[r2SCAN] AuZn3Zr2 [Fmmm]: energy above the hull (EAH) = 37 meV atom⁻¹, cohesive energy per atom = 3.62 eV/atom, N(EF) = 0.54 per eV per atom, γ_bare = 7.56 mJ/(mol K²), crystal density = 9.15 g/cm³, formation enthalpy with spin-orbit coupling = -0.434 eV/atom
[r2SCAN] Nb5Ru6Zn [Cmmm]: energy above the hull (EAH) = 34 meV atom⁻¹, cohesive energy per atom = 6.26 eV/atom, N(EF) = 0.86 per eV per atom, γ_bare = 24.5 mJ/(mol K²), crystal density = 10.26 g/cm³
[r2SCAN] As4Ni6Y [P-6m2]: energy above the hull (EAH) = 69 meV atom⁻¹, cohesive energy per atom = 4.44 eV/atom, N(EF) = 0.45 per eV per atom, γ_bare = 11.7 mJ/(mol K²), crystal density = 8.16 g/cm³
[r2SCAN+U] MgMnO6Ti2 [R3]: vibrational entropy at 50 K = 5 J/(mol K), vibrational entropy at 100 K = 28 J/(mol K), vibrational entropy at 200 K = 97 J/(mol K), vibrational entropy at 298 K = 163 J/(mol K), vibrational entropy at 600 K = 311 J/(mol K), vibrational entropy at 1000 K = 432 J/(mol K)